DFT results

SrCaPb in Pnma by r2SCAN => highest polar longitudinal frequency 176 cm-1
La$_3$Pd$_5$ in Cmcm, No. 63 by r2SCAN => density 8.90 g/cm³, energy above competing phases 40 meV/atom, cohesive energy 4.88 eV/atom, states at Fermi level 0.45 per eV per atom
Hf$_2$Ni$_2$Pd$_2$InAl in P$\bar{4}$m2, No. 115 by r2SCAN => colour CIELAB (L*) 70, colour CIELAB (a*) 2, colour CIELAB (b*) 1, colour CIELAB (C*) 2
Bi$_2$SeS$_2$ in Immm, No. 71, p-type transport by HSE06 with spin–orbit coupling => Seebeck coefficient at 900 K (doping 1e+18 per cm³) -19 μV/K, Seebeck coefficient at 900 K (doping 1e+19 per cm³) 235 μV/K, Seebeck coefficient at 900 K (doping 1e+20 per cm³) 244 μV/K, Seebeck coefficient at 900 K (doping 1e+21 per cm³) 95 μV/K